Computed values

Formula, Space group, Theory, Result
C1 Co2 W4, "Fd-3m, no. 227", r²SCAN, electric field gradient (EFG) Vzz at cobalt nuclei -0.70 ×10²¹ V/m²; η of the EFG at Co 0.00; magnitude of the Co quadrupole coupling constant 7.06 MHz; highest nuclear quadrupole resonance frequency of cobalt 1.51 MHz; electric field gradient (EFG) Vzz at carbon nuclei -0.11 ×10²¹ V/m²; η of the EFG at C 0.00
Y3Hf2N4, C2/m, r²SCAN, ρ 8.34 g/cm^3; ΔE vs. competing phases 46 meV per atom; cohesive energy per atom 6.66 eV per atom; DOS at the Fermi level 0.27 per eV per atom